DFT-r2SCAN predicts that La2Pt2Sn (Immm) has a mass per unit volume of 10.72 g/cc, a decomposition energy ΔEd (compound minus competing phases) of 40 meV/atom, a cohesive energy (E_coh) of 5.66 eV/atom and an electronic density of states at the Fermi level N(EF) of 0.33 per eV per atom.
DFT-r2SCAN gives LuRh₂As₂ (I4/mmm) a mass per unit volume of 10.27 g/cc, a decomposition energy ΔEd (compound minus competing phases) of 199 meV/atom, a cohesive energy (E_coh) of 4.98 eV/atom and an electronic density of states at the Fermi level N(EF) of 0.43 per eV per atom.